Computed values

Ti$_6$NiP$_2$ (P$\bar{6}$2m) | r2SCAN | volume per atom: 14.7 Å3/atom
Sc$_8$As$_3$P$_3$S (R$\bar{3}$m) | r2SCAN | imaginary part of the interband dielectric function at 3 eV: 10 | imaginary part of the interband dielectric function at 5 eV: 8.2
ScAlO$_3$ (R3c) | r2SCAN | single-crystal elastic constant C33: 260.2 GPa | single-crystal elastic constant C44: 110.5 GPa | maximum zone-centre phonon frequency ω$_{max}$ of the modelled cell: 723.5 cm^-1 | ν$_H$: 0.261 | longitudinal sound speed in the polycrystalline material: 9.165 km/s | S-wave velocity of the polycrystalline material: 5.210 km/s [experimental value: ScAlO3 (perovskite, Pnma): longitudinal speed of sound = 10.08 km/s (isotropic aggregate), transverse speed of sound = 5.72 km/s (isotropic aggregate)]
ordered Ga$_{0.75}$Al$_{1.25}$O$_3$ (R3), temperature: 300 | r2SCAN | lattice thermal conductivity along the c axis at 300 K (BTE, r2SCAN): 15.89 W/m·K